Task: estimate the r2SCAN+U result for SrMnP2O7 in P21/c, no. 14.
Answer: rms displacement at 298 K (Sr, a) 0.081 Å, rms displacement at 298 K (Sr, b) 0.089 Å, rms displacement at 298 K (Sr, c) 0.095 Å, rms displacement at 298 K (Mn, a) 0.092 Å, rms displacement at 298 K (Mn, b) 0.083 Å and rms displacement at 298 K (Mn, c) 0.102 Å

Task: estimate the r2SCAN result for the (100) surface of V9Ir in C2/m (12.0 Å film).
Answer: work function 3.83 eV

Task: estimate the r2SCAN result for Ti7As2S2 in Imm2.
Answer: resistivity times mean free path along worst axis 43.3 ×10⁻¹⁶ Ω m²

Q: What does HSE06 give for interstitial H in Mg2CdSeS2 in Cmc21?
A: The transition level above valence band (+1/-1) is 2.31 eV and the transition level below conduction band (+1/-1) is 1.13 eV.